Computed values

When W5Pt3 [Cmmm] is calculated with r²SCAN, the compression modulus is 319 GPa. When Sr₃Rh₈B₆ [#69] is calculated with r²SCAN, the density of electronic states at εF is 0.27 per eV per atom.